Simulation summary

Crystal  Symmetry  Method  Result
InMgCu₂Ag₂Sc₂  P4̄m2  PET-MAD-S 1.6 (machine-learned potential)  conventional cell volume 142.0 Å³; number of formula units Z 1
Li₂CsN  P1  PBEsol+SOC  conventional cell volume (Z = 1) 81.95 Å³
potassium palladium(II) chloride  P4/mmm  r2SCAN+rVV10  conventional cell volume 196.5 Å³; number of atoms in the cell 7
hcp palladium  P6₃/mmc  DFT-PBEsol  conventional cell volume (2 atoms) 29.24 Å³; volume per atom 14.62 Å³
Li2MoCl6  R-3  r2SCAN+U+rVV10  conventional cell volume (hexagonal axes) 577.5 Å³; number of atoms in the cell 27; volume per atom 21.39 Å³
VRbN₂  I4̄2d  MACE-MPA-0 (machine-learned potential)  conventional cell volume 277.2 Å³; number of formula units Z 4
KNaSrCaCl6  R3  DFT-PBEsol  conventional cell volume (hexagonal axes) 867.1 Å³; number of formula units Z 3; volume per atom 28.90 Å³
Co2Ga  I4/mmm  DFT (r2SCAN)  conventional cell volume (6 atoms) 70.38 Å³